MnPd15Sn4 (space group P4/mmm) was studied in DFT (r2SCAN), where its unit cell volume equals 316.0 Å³ and its number of atoms in the cell equals 20.
Gd2SiWO8 (space group I-4) was studied in SevenNet-0+D3(BJ) (machine-learned potential), where its unit cell volume equals 289.9 Å³ and its number of atoms in the cell equals 24.
Ti3Ru (space group Cmcm) was studied in DFT (PBEsol), where its unit cell volume (16 atoms) equals 242.5 Å³.
TaRu5Si4 (space group P4/mmm) was studied in PET-OMat-S (machine-learned potential), where its unit cell volume (Z = 1) equals 132.8 Å³.
Ir4Ga3Al (space group P4/mmm) was studied in DFT (r2SCAN), where its unit cell volume equals 110.0 Å³ and its number of atoms in the cell equals 8.
Within WC, La5ScIn2N2 (space group I4/mmm) is found to have a unit cell volume of 498.2 Å³, a number of atoms in the cell of 20 and a volume per atom of 24.91 Å³.
BaMgAg (space group P-62m) was studied in DFT (r2SCAN), where its unit cell volume (9 atoms) equals 280.8 Å³.
Within r²SCAN+rVV10, Cs2AgScCl6 (space group Fm-3m) is found to have a unit cell volume (40 atoms) of 1117 Å³ and a volume per atom of 27.93 Å³.
Within r²SCANh, Ge9Si (space group I-4) is found to have a unit cell volume of 446.6 Å³, a number of atoms in the cell of 20 and a volume per atom of 22.33 Å³.
Within r²SCAN+rVV10, BaLa2S4 (space group Cmcm) is found to have a unit cell volume (Z = 4) of 814.5 Å³.
BiSb3SeTe5 (space group Cm) was studied in r²SCAN+D3(BJ), where its unit cell volume equals 650.0 Å³, its number of formula units Z equals 2 and its volume per atom equals 32.50 Å³.
Within r²SCAN+rVV10, AuSbTe (space group P213) is found to have a unit cell volume of 317.6 Å³, a number of formula units Z of 4 and a volume per atom of 26.47 Å³.